Mg5ZnTeS2Se3 (P1) / PET-OMat-S+D3(BJ) (machine-learned potential) / cell volume (12 atoms): 300.1 Å³